Calculated properties

| Formula | Space group | Functional | Volume-normalized absorption cross section of a small nanosphere in water (400–700 nm) [μm²/μm³] | Volume-normalized absorption cross section of a small nanosphere in water (700–1350 nm) [μm²/μm³] |
|---|---|---|---|---|
| ThPd2Si2 | I4/mmm | r2SCAN meta-GGA | 20 | 7.1 |
| Mo2Ru5GaB2 | P4/mbm | r2SCAN meta-GGA | 8.7 | 2.7 |
| NiAuSn | F-43m | r2SCAN meta-GGA | 18 | 4.9 |
| ThCr2Si2-type NdCo2Si2 | - | r2SCAN meta-GGA | 16 | 8.1 |
| CaNi3PdB | P6/mmm | r2SCAN meta-GGA | 19 | 6.0 |
| Li2SrCu2As2 | R-3m | r2SCAN meta-GGA | 11 | 1.2 |
| Ni2SiP | P21/c | r2SCAN meta-GGA | 17 | 7.3 |
| DyOsB2 | Pnma | r2SCAN meta-GGA | 12 | 4.6 |